cubic Co₈ZnAl₇ [No. 221] was studied in r2SCAN meta-GGA, where its density equals 6.61 g/cm³, its E_hull (compound itself excluded from the hull) equals 18 meV/atom, its E_coh per atom equals 4.49 eV atom⁻¹ and its D(E_F) equals 0.21 per eV per atom. Within r2SCAN meta-GGA, the (001) face of monoclinic La₂YB₁₀O₁₉ [No. 5] (O-terminated, with O and LaBO₂ beneath) is found to have a work function of 4.6 eV. An erbium-for-gallium substitution in tetragonal ordered GaSb₀.₅P₀.₅ [No. 122] (at the defect's most favorable μ limit) was studied in r²SCAN with HSE06 band edges, where its formation energy with the Fermi level at midgap equals 2.23 eV. Pd2PtAu [R-3m] was studied in r2SCAN meta-GGA, where its abs(m_spin) on Pd (SOC) equals 0.00 μ_B, its abs(m_spin) on Pt (SOC) equals 0.00 μ_B and its total spin moment M_spin with spin–orbit coupling (SOC) equals 0.00 μB per formula unit. monoclinic PtGeAs [No. 10] was studied in r2SCAN meta-GGA, where its shear modulus μ equals 50 GPa and its E equals 132 GPa. rhombohedral Ti₅ON₄ [No. 166] was studied in linear response in PBEsol, where its electron-phonon coupling parameter λ_el-ph equals 1.08. aragonite (calcium carbonate) was studied in r2SCAN meta-GGA, where its formation energy from the elements equals -2.4 eV atom⁻¹. Experiment gives it a formation enthalpy of -1207 kJ/mol, or -2.502 eV/atom (orthorhombic). Within r2SCAN meta-GGA, tetragonal lithium hexafluoroplatinate(IV) [No. 136] is found to have an E_coh (SOC) of 3.87 eV atom⁻¹. Within MACE-MPA-0 (machine-learned potential), Zr3IrNi3Si5 [R3m] is found to have a Voigt–Reuss–Hill shear modulus of 16.19 GPa, an aggregate Young's modulus Y (VRH) of 46.52 GPa, an elastic stiffness constant C11 of 162.1 GPa, an elastic stiffness constant C12 of 94.34 GPa, an elastic stiffness constant C13 of 105.7 GPa and an elastic stiffness constant C33 of 158.4 GPa. Within DD-RSH-CAM, a sodium-for-barium substitution in cubic barium difluoride [No. 225] (remark: further charges may be stable) is found to have a transition level ε(0/-1) measured from the VBM of 4.00 eV and a transition level ε(0/-1) measured down from the CBM of 8.47 eV. Within HSE06 hybrid DFT, monoclinic BaH₄O₂Br₂ [No. 15] is found to have a calculated band gap of 5.7 eV. monoclinic Rb₂MnP₄O₁₂ [No. 14] was studied in r²SCAN+U, where its number of 2p electrons per oxygen atom in filled states equals 5.0 and its barycentre of the filled part of the O 2p band referenced to the valence band edge E_v equals -3.98 eV.